When UGdBa$_{2}$O$_{6}$ (space group No. 12) is calculated with r2SCAN+U, the magnitude of m$_{s}$(Gd) with SOC is 6.81 μB, the magnitude of m$_{s}$(U) with SOC is 0.84 μB and the net spin magnetic moment including spin–orbit interaction is 7.92 μB per formula unit.
We ran r2SCAN+rVV10 on HfCrSe$_{4}$ (space group No. 12) and found that its magnitude of m$_{s}$(Cr) with SOC is 2.75 μB and its net spin magnetic moment including spin–orbit interaction is 2.52 μB per formula unit.
When Ir$_{2}$NaRb$_{3}$O$_{8}$ (space group No. 12) is calculated with r2SCAN meta-GGA, the magnitude of m$_{s}$(Ir) with SOC is 0.30 μB.
When UCu$_{2}$Na$_{2}$Te$_{4}$ (space group No. 12) is calculated with r2SCAN+rVV10, the magnitude of m$_{s}$(U) with SOC is 2.06 μB.
We ran r2SCAN+rVV10 on Fr2NbBr5Cl (space group I4mm) and found that its magnitude of m$_{s}$(Nb) with SOC is 0.62 μB.
When Ir$_{2}$Ni$_{5}$Fe (space group No. 55) is calculated with r2SCAN meta-GGA, the magnitude of m$_{s}$(Fe) with SOC is 3.15 μB, the magnitude of m$_{s}$(Ni) with SOC is 0.83 μB, the magnitude of m$_{s}$(Ir) with SOC is 0.61 μB and the net spin magnetic moment including spin–orbit interaction is 8.19 μB per formula unit.
When FePd2Au (space group P4/mmm) is calculated with r2SCAN meta-GGA, the magnitude of m$_{s}$(Fe) with SOC is 3.43 μB, the magnitude of m$_{s}$(Pd) with SOC is 0.28 μB and the net spin magnetic moment including spin–orbit interaction is 3.88 μB per formula unit.
We ran r2SCAN+rVV10 on USc$_{2}$Tl$_{2}$Se$_{6}$ (space group No. 12) and found that its magnitude of m$_{s}$(U) with SOC is 1.84 μB and its net spin magnetic moment including spin–orbit interaction is 1.89 μB per formula unit.
When SnUNa$_{2}$S$_{4}$ (space group No. 10) is calculated with r2SCAN meta-GGA, the magnitude of m$_{s}$(U) with SOC is 1.81 μB.
We ran r2SCAN meta-GGA on HgGaF6 (space group P-1) and found that its magnitude of m$_{s}$(Hg) with SOC is 0.33 μB and its net spin magnetic moment including spin–orbit interaction is 0.96 μB per formula unit.
When Hf2VB2 (space group P4/mbm) is calculated with r2SCAN meta-GGA, the magnitude of m$_{s}$(V) with SOC is 1.88 μB.
When AlFePt$_{2}$ (space group No. 59) is calculated with r2SCAN meta-GGA, the magnitude of m$_{s}$(Fe) with SOC is 3.27 μB.
We ran r2SCAN+U on WAlO$_{4}$ (space group No. 65) and found that its magnitude of m$_{s}$(W) with SOC is 0.40 μB.
When UPb$_{2}$S$_{4}$Br (space group No. 12) is calculated with r2SCAN+rVV10, the magnitude of m$_{s}$(U) with SOC is 1.08 μB.
When MoTl$_{3}$F$_{7}$ (space group No. 8) is calculated with r2SCAN+U, the magnitude of m$_{s}$(Mo) with SOC is 1.17 μB and the net spin magnetic moment including spin–orbit interaction is 2.00 μB per formula unit.
When Co$_{2}$ThSiC (space group No. 63) is calculated with r2SCAN meta-GGA, the magnitude of m$_{s}$(Co) with SOC is 0.72 μB.
When MnPb$_{2}$SbO$_{8}$ (space group No. 12) is calculated with r2SCAN meta-GGA, the magnitude of m$_{s}$(Mn) with SOC is 3.27 μB.
When K5Np3O12 (space group P-62m) is calculated with r2SCAN+U, the magnitude of m$_{s}$(Np) with SOC is 0.60 μB.
When NpInRbCl$_{6}$ (space group No. 102) is calculated with r2SCAN+rVV10, the magnitude of m$_{s}$(Np) with SOC is 2.73 μB and the net spin magnetic moment including spin–orbit interaction is 2.87 μB per formula unit.
When CoNiTe$_{2}$ (space group No. 72) is calculated with r2SCAN+rVV10, the magnitude of m$_{s}$(Ni) with SOC is 0.42 μB and the magnitude of m$_{s}$(Co) with SOC is 1.82 μB.
We ran r2SCAN+rVV10 on TlUSe3 (space group C2/m) and found that its magnitude of m$_{s}$(U) with SOC is 1.18 μB.
We ran r2SCAN meta-GGA on Sr2CdIrO6 (space group C2/m) and found that its magnitude of m$_{s}$(Ir) with SOC is 1.10 μB and its magnitude of m$_{s}$(O) with SOC is 0.16 μB.
When Sc2MgSn (space group P4/mmm) is calculated with r2SCAN meta-GGA, the magnitude of m$_{s}$(Sc) with SOC is 0.43 μB.
We ran r2SCAN meta-GGA on Pt$_{6}$FeMg (space group No. 123) and found that its magnitude of m$_{s}$(Fe) with SOC is 3.54 μB and its net spin magnetic moment including spin–orbit interaction is 4.56 μB per formula unit.
When CuAc$_{2}$O$_{4}$ (space group No. 139) is calculated with r2SCAN meta-GGA, the magnitude of m$_{s}$(Cu) with SOC is 0.46 μB.
When Ti$_{5}$AmSr$_{4}$O$_{15}$ (space group No. 12) is calculated with r2SCAN+U, the magnitude of m$_{s}$(Am) with SOC is 5.97 μB and the net spin magnetic moment including spin–orbit interaction is 6.71 μB per formula unit.
When ZnPt$_{2}$Co (space group No. 47) is calculated with r2SCAN meta-GGA, the magnitude of m$_{s}$(Co) with SOC is 2.19 μB, the magnitude of m$_{s}$(Pt) with SOC is 0.20 μB and the net spin magnetic moment including spin–orbit interaction is 2.47 μB per formula unit.
We ran r2SCAN+U+rVV10 on CrPbTlCl$_{6}$ (space group No. 149) and found that its magnitude of m$_{s}$(Cr) with SOC is 2.74 μB.
When Re$_{2}$CoSr$_{4}$O$_{12}$ (space group No. 166) is calculated with r2SCAN+U, the magnitude of m$_{s}$(Co) with SOC is 2.62 μB.
When VTl$_{4}$Cl$_{7}$ (space group No. 12) is calculated with r2SCAN+U+rVV10, the magnitude of m$_{s}$(V) with SOC is 1.75 μB.
When GaPuO3 (space group Pnma) is calculated with r2SCAN+U, the magnitude of m$_{s}$(Pu) with SOC is 4.30 μB and the net spin magnetic moment including spin–orbit interaction is 4.86 μB per formula unit.
When NpCaKCl$_{6}$ (space group No. 163) is calculated with r2SCAN+rVV10, the magnitude of m$_{s}$(Np) with SOC is 3.55 μB.